Calculated properties

With r2SCAN, we obtain for LuRh in Pm-3m an ε″ (interband, 3 eV) of 6.0 and an ε″ (interband, 5 eV) of 14.
With r2SCAN, we obtain for LuNiZn4 in P-6m2, #187 an ε″ (interband, 0.5 eV) of 131, an ε″ (interband, 0.75 eV) of 56, an ε″ (interband, 1 eV) of 24, an ε″ (interband, 1.25 eV) of 17, an ε″ (interband, 1.5 eV) of 12 and an ε″ (interband, 2 eV) of 16.
With r2SCAN, we obtain for Mg2Cu2Zn in C2/c, #15 an ε″ (interband, 3 eV) of 7.7 and an ε″ (interband, 5 eV) of 3.2.
With r2SCAN+rVV10, we obtain for YMnB in P4/nmm, #129 an ε″ (interband, 0.5 eV) of 26, an ε″ (interband, 0.75 eV) of 26, an ε″ (interband, 1 eV) of 25, an ε″ (interband, 1.25 eV) of 21, an ε″ (interband, 1.5 eV) of 16 and an ε″ (interband, 2 eV) of 13.
With r2SCAN, we obtain for Y2PdGa2 in P4/mbm, #127 an ε″ (interband, 0.5 eV) of 38, an ε″ (interband, 0.75 eV) of 44, an ε″ (interband, 1 eV) of 31, an ε″ (interband, 1.25 eV) of 23, an ε″ (interband, 1.5 eV) of 21 and an ε″ (interband, 2 eV) of 18.
With r2SCAN, we obtain for ZrPdZn2 in Cmcm, #63 an ε″ (interband, 3 eV) of 12 and an ε″ (interband, 5 eV) of 8.1.
Calculations on Ba2Au7Sn in P-4m2, #115 with r2SCAN yield an ε″ (interband, 0.5 eV) of 71, an ε″ (interband, 0.75 eV) of 45, an ε″ (interband, 1 eV) of 36, an ε″ (interband, 1.25 eV) of 24, an ε″ (interband, 1.5 eV) of 18 and an ε″ (interband, 2 eV) of 13.
With r2SCAN, we obtain for NaCu6Se4 in R-3m, #166 an ε″ (interband, 0.5 eV) of 16, an ε″ (interband, 0.75 eV) of 6.2, an ε″ (interband, 1 eV) of 2.7, an ε″ (interband, 1.25 eV) of 3.4, an ε″ (interband, 1.5 eV) of 3.6 and an ε″ (interband, 2 eV) of 3.9.